ZnRhPuO6 (P-31c) | r²SCAN shifted to the HSE06 gap | computed excess of the optical onset over the energy gap: 0.14 eV | direct optical absorption onset E_onset at 10 μm⁻¹: 1.93 eV | linear absorption coefficient (direct transitions, 589 nm): 12 per μm | ideal PCE at 0.5 μm absorber thickness (direct transitions only): 24.0 %
GeS (P63mc) | r²SCAN+rVV10 shifted to the HSE06 gap | computed excess of the optical onset over the energy gap: 1.55 eV | direct optical absorption onset E_onset at 10 μm⁻¹: 3.13 eV | linear absorption coefficient (direct transitions, 589 nm): 0.00 per μm | ideal PCE at 0.5 μm absorber thickness (direct transitions only): 4.5 %